Simulation summary

formula	symmetry	theory	energy above the ground-state hull [meV atom⁻¹]	cohesive energy per atom [eV/atom]	theoretical density [g cm⁻³]
YScF6	Fm-3m	DFT-r2SCAN	53	6.00	2.79